We ran r²SCAN on CaZrMoH6 (F-43m) and found that its volume per atom is 9.4 Å^3/atom. We ran GGA-PBEsol on Al₂Cu (P-3m1, #164) and found that its calculated energy band gap is 0.00 eV. In experiments on Al2Cu (Al2Cu type, I4/mcm), the band gap is 0 eV (a metal, no gap). We ran r2SCAN+D3(BJ)+SOC on an ultrathin sheet of ordered In₀.₅Ga₀.₅Se (P-3m1, #164) (1 layer) (remark: doubtful: it includes the strain energy of another functional's geometry) and found that its formation enthalpy is -0.59 eV/atom. When AgW₂ (P-3m1, #164) is calculated with r²SCAN, the product of resistivity and electron mean free path in the ab plane is 9.319 10⁻¹⁶ Ω m² and the ρλ along the c-axis is 7.812 10⁻¹⁶ Ω m². We ran GW (G0W0 from PBE) on alpha-AlLiO₂ (+1.6% biaxial strain in the (11-20) plane) and found that its calculated lowest direct bandgap is 8.945 eV. We ran GGA-PBEsol on ordered Mg₀.₅Zn₀.₅O (P4/mmm, #123) (+1.2% biaxial strain in the (001) plane) and found that its bulk modulus is 163 GPa. When Fe₂O₃ (Cmc2₁, #36) is calculated with HSE, the largest atom-resolved magnetic moment is 3.66 μB, the Js is 0.00 T and the lowest energy among non-FM spin configurations, referenced to FM is -332 meV per magnetic atom. Measurements on Fe2O3 (α, R-3c) find an ordered moment of 4.9 μB (for Fe). Measurements on Fe2O3 (γ) find a saturation magnetisation of 0.478 T (298 K). We ran r²SCAN on In₂RhNa (Cmcm, #63) and found that its volume per atom is 21.5 Å^3/atom.